Computed values

Compound & Space group & Method & Result \\
\hline
AgAlP$_2$SSe$_5$ & P1, #1 & SevenNet-0+D3(BJ) (machine-learned potential) & unit cell volume 221.4 Å³; number of formula units Z 1 \\
ScInN2 & R-3m & PET-MAD-S 1.6 (machine-learned potential) & unit cell volume (hexagonal axes, 12 atoms) 142.8 Å³ \\